PBEsol run on CuTiP2 [P4/nmm, tetragonal] finished: unit-cell volume = 105.4 Å³, number of atoms in the cell = 8
PBEsol run on Li2Zn2AsP [P-4m2, tetragonal] finished: unit cell volume = 96.42 Å³, number of formula units Z = 1
PET-OMat-S (machine-learned potential) run on Ta3Ge4Si2 [C2] finished: conventional cell volume = 285.5 Å³, number of formula units Z = 2, volume per atom = 15.86 Å³
r2SCAN run on Nb2AsP [Pc] finished: cell volume = 134.0 Å³, number of formula units Z = 2
r2SCAN run on LaCoRuSi2 [I-4m2, tetragonal] finished: conventional cell volume (10 atoms) = 169.9 Å³
r²SCAN+rVV10 run on TiFe3CoAu [R3m, rhombohedral] (remark: doubtful) finished: unit-cell volume (hexagonal axes, Z = 3) = 235.3 Å³
r²SCAN+U run on RbPdCrF6 [Pmmm, orthorhombic] finished: volume of the conventional unit cell (Z = 1) = 138.4 Å³
PET-OMat-S (machine-learned potential) run on Ba4Pd4Te3Se [Imm2, orthorhombic] finished: cell volume = 697.7 Å³, number of formula units Z = 2, volume per atom = 29.07 Å³